Zr4Al (I4/m) was studied in r²SCAN, where its unit cell volume equals 216.8 Å³ and its number of atoms in the cell equals 10. Within SevenNet-l3i5 (machine-learned potential), NbRhNi2 (P4/mmm, No. 123) is found to have a unit cell volume of 53.84 Å³ and a number of formula units Z of 1. Within PBE, monoclinic HfO2 (P21/c) is found to have a unit cell volume (12 atoms) of 138.5 Å³. Within r2SCAN+rVV10, Au (Fm-3m) is found to have a unit cell volume (4 atoms) of 68.92 Å³.